crystal  symmetry  theory  result
CsEuZnTe3  Cmcm  r2SCAN+rVV10  Zn quadrupolar coupling constant C_Q (absolute value) 8.17 MHz; maximum zinc nuclear quadrupole resonance (NQR) frequency 2.39 MHz
ScMgAl2  P4/mmm  r2SCAN  Mg quadrupolar coupling constant C_Q (absolute value) 2.26 MHz; maximum magnesium nuclear quadrupole resonance (NQR) frequency 0.678 MHz; EFG V_zz (Al) 1.82 ×10²¹ V/m²; quadrupole asymmetry parameter for aluminum 0.78; Al quadrupolar coupling constant C_Q (absolute value) 6.45 MHz; maximum aluminum nuclear quadrupole resonance (NQR) frequency 1.77 MHz
KDyMnSe3  Cmcm  r2SCAN+rVV10  Mn quadrupolar coupling constant C_Q (absolute value) 24.7 MHz; maximum manganese nuclear quadrupole resonance (NQR) frequency 7.42 MHz
Hf3NiAu2Al3  P-62m  r2SCAN  Ni quadrupolar coupling constant C_Q (absolute value) 7.91 MHz; maximum nickel nuclear quadrupole resonance (NQR) frequency 3.95 MHz; EFG V_zz (Al) 0.89 ×10²¹ V/m²; quadrupole asymmetry parameter for aluminum 0.28; Al quadrupolar coupling constant C_Q (absolute value) 3.16 MHz; maximum aluminum nuclear quadrupole resonance (NQR) frequency 0.934 MHz